At the r2SCAN+rVV10 level, TlBaUS$_4$ (space group I4mm, no. 107) shows a total magnetic moment of 0.00 μB/formula unit. At the r²SCAN level, TlBiSnO$_6$ (space group P312, no. 149) shows a M$_{tot}$ of 0.00 μB per formula unit.